compound	space group	case	functional	remark	result	lab value
Ra<sub>2</sub>ZnF<sub>6</sub>	I4/mmm, No. 139	-	r2SCAN shifted to the HSE06 gap	-	refractive index at long wavelengths 1.59; electronic permittivity 2.52; refractive index at 589 nm 1.60; birefringence at long wavelengths 0.001; birefringence at 589 nm 0.001; Abbe number 90	-
TiSnSe<sub>3</sub>	P2<sub>1</sub>/m, No. 11	-	r2SCAN+rVV10	-	mean Bader charge (Ti) 1.69 e; mean Bader charge (Sn) 0.99 e; mean Bader charge (Se) -0.89 e	-
InF2	C2/m	-	r²SCAN	-	elastic constant (C46) -4.3 GPa	-
BaGaSnH	P3m1, No. 156	-	r²SCAN	-	rms displacement along one axis at 298 K (Ba) 0.105 Å; rms displacement along one axis at 298 K (Ga) 0.102 Å; rms displacement along one axis at 298 K (Sn) 0.097 Å; rms displacement along one axis at 298 K (H) 0.162 Å	-
Sn<sub>3</sub>Pb<sub>5</sub>	P-43m, No. 215	-	HSE06	-	longitudinal speed of sound in a polycrystal 2.743 km/s; transverse speed of sound in a polycrystal 1.501 km/s; elastic Debye temperature 146.6 K	-
Ba<sub>8</sub>As<sub>4</sub>Br<sub>3</sub>Cl	R-3m, No. 166	-	r2SCAN+rVV10	-	electrons per atom (filled shells, Ba 5p) 6.0; band centre from the valence band top (filled shells, Ba 5p) -12.91 eV; electrons per atom (filled shells, As 4s) 1.8; band centre from the valence band top (filled shells, As 4s) -8.30 eV; electrons per atom (filled shells, As 4p) 5.0; band centre from the valence band top (filled shells, As 4p) -0.36 eV	-
LiSrAl3N4	P-1	holes	HSE06+SOC	-	Seebeck coefficient at 600 K (doping 1e+18 per cm³) 653 μV/K; Seebeck coefficient at 600 K (doping 1e+19 per cm³) 455 μV/K; Seebeck coefficient at 600 K (doping 1e+20 per cm³) 260 μV/K; Seebeck coefficient at 600 K (doping 1e+21 per cm³) 87 μV/K	-
LaYPd<sub>4</sub>Al<sub>2</sub>	P-6m2, No. 187	-	r²SCAN	-	field gradient Vzz (Al) 3.51 ×10²¹ V/m²; field gradient's asymmetry (Al) 0.00; quadrupole coupling size (Al) 12.4 MHz; highest NQR line (Al) 3.73 MHz	-
C16H12O5	P-1	-	r2SCAN+rVV10	-	electrons per atom (filled shells, C 2p) 2.7; band centre from the valence band top (filled shells, C 2p) -5.15 eV; electrons per atom (filled shells, H 1s) 0.7; band centre from the valence band top (filled shells, H 1s) -5.60 eV; electrons per atom (filled shells, O 2p) 4.5; band centre from the valence band top (filled shells, O 2p) -3.95 eV	-
V<sub>5</sub>Cr<sub>4</sub>	I4/mmm, No. 139	-	MACE-MPA-0 (machine-learned potential)	-	bulk modulus 245 GPa	-
Mn2FeInC	P4/mmm	-	r²SCAN	-	elastic constant (C11) 241 GPa; elastic constant (C12) 51.5 GPa; elastic constant (C13) 77.8 GPa; elastic constant (C33) 277 GPa; elastic constant (C44) 70.2 GPa; elastic constant (C66) 59.5 GPa	-
Mg<sub>6</sub>Ir<sub>2</sub>Ag	P-3m1, No. 164	-	r2SCAN+SOC	doubtful: it includes the strain energy of another functional's geometry	energy of formation -0.26 eV per atom	-
Ca<sub>3</sub>YZn<sub>4</sub>	P4/mmm, No. 123	-	r²SCAN	-	interband ε2 (0.5 eV) 69; interband ε2 (0.75 eV) 36; interband ε2 (1 eV) 15; interband ε2 (1.25 eV) 11; interband ε2 (1.5 eV) 9.2; interband ε2 (2 eV) 8.9	-
YCdAsO	P4/nmm	-	r²SCAN	-	elastic constant C13 43.88 GPa; elastic constant C33 109.4 GPa; elastic constant C44 16.80 GPa; Poisson's ratio (Hill average) 0.316; longitudinal speed of sound in a polycrystal 4.337 km/s; transverse speed of sound in a polycrystal 2.251 km/s	-
Ba<sub>3</sub>As<sub>2</sub>S<sub>7</sub>	C2/c, No. 15	-	r2SCAN+rVV10	-	volume 28.4 Å³ per atom	-
Ag2HgSiSe4	I-42m	-	r2SCAN+rVV10	-	gap slope with pressure 45.0 meV/GPa; theoretical gap slope with log volume -2.59 eV; theoretical least direct gap slope with log volume -2.17 eV; hydrostatic bulk modulus 57.6 GPa	-
hexagonal WC	P-6m2	(10-10) surface, ending in C over W	r²SCAN	-	work function 5.40 eV	WC (P-6m2): work function = 3.6 eV (Richardson value, A = 2.7 A/cm2K2, thermionic emission)
bismuth cuprate (Bi<sub>2</sub>CuO<sub>4</sub>)	I4/mmm, No. 139	-	r²SCAN	-	density of states within about 0.4 eV of the Fermi level 0.203 states/eV per atom	-
R-phase titanium nickelide	P-3, No. 147	-	r²SCAN	-	plasma frequency 2.08 eV; rms Fermi velocity 1.82 ×10⁵ m/s; resistivity times mean free path 23.8 ×10⁻¹⁶ Ω m²; lowest plasma frequency 2.04 eV; highest plasma frequency 2.17 eV; resistivity times mean free path along best axis 22.2 ×10⁻¹⁶ Ω m²	-
TaVNi<sub>6</sub>	P2<sub>1</sub>/m, No. 11	(2,2) superlattice	r²SCAN	-	volume 11.5 Å³ per atom	-
Pd4SnTe5	C2/m	-	r2SCAN+rVV10	-	energy of formation -0.30 eV per atom	-
Sr<sub>2</sub>RhPtSn<sub>4</sub>	Amm2, No. 38	-	r²SCAN	-	plasma frequency 4.28 eV; rms Fermi velocity 6.91 ×10⁵ m/s; resistivity times mean free path 19.2 ×10⁻¹⁶ Ω m²; lowest plasma frequency 3.79 eV; highest plasma frequency 4.58 eV; resistivity times mean free path along best axis 16.8 ×10⁻¹⁶ Ω m²	-
beta-Zr	Im-3m	-	r²SCAN	-	density 6.595 g/cm³; lattice constant a 3.581 Å; mean distance from the Zr site to its 8 nearest neighbours 3.102 Å	density = 6.45 g/cm³ (β, high-temperature phase, first solid formed on freezing), a = 3.61 Å (β, bcc, high-temperature phase)
Zr<sub>2</sub>Ni<sub>2</sub>Pd<sub>2</sub>InAl	P-4m2, No. 115	-	r²SCAN	-	states at the Fermi level 0.69 per eV per atom	-
CeNCl	R-3m, No. 166	-	HSE06	-	theoretical layer band gap 2.20 eV	-
Ca2CuSn	P4/mmm	-	r²SCAN	-	quadrupole coupling size (Cu) 8.77 MHz; highest NQR line (Cu) 4.38 MHz; field gradient Vzz (Sn) -20.3 ×10²¹ V/m²; field gradient's asymmetry (Sn) 0.00	-
Li<sub>7</sub>In	P-1, No. 2	-	r²SCAN	-	volume 19.3 Å³ per atom	-
SiGe (90.625% Ge)–ZnSe heterointerface, pseudomorphic on GaAs(110)	-	-	HSE06+SOC	this method failed a lab check: barrier for electrons	electron barrier from the first layer into the second 0.040 eV	-
Gd<sub>3</sub>AlO	Pm-3m, No. 221	-	r²SCAN	-	electrons per atom (filled shells, Gd 5d) 2.1; band centre from the Fermi level (filled shells, Gd 5d) -2.15 eV; electrons per atom (filled shells, Gd 4f) 7.0; band centre from the Fermi level (filled shells, Gd 4f) -5.62 eV; electrons per atom (filled shells, Al 3p) 2.3; band centre from the Fermi level (filled shells, Al 3p) -1.81 eV	-
TlAgCa<sub>2</sub>Br<sub>6</sub>	R3, No. 146	-	r2SCAN+rVV10	-	electron mass (in the ab plane) 0.64 m_e; electron mass (along c) 3.0 m_e	-
In<sub>3</sub>Al<sub>2</sub>P<sub>2</sub>As<sub>3</sub>	R3m, No. 160	(0001) biaxial strain, ε = +0.5%	GGA-PBEsol	-	lowest optical phonon at the zone centre (negative if imaginary) 34.94 cm⁻¹	-
Pm-3m YMg(111) on P63/mmc MoTe2(0001)	-	-	r2SCAN+rVV10 with HSE06 band edges	this method failed a lab check: a barrier's change between two metals on one substrate	electron barrier 0.34 eV; hole barrier 0.86 eV	-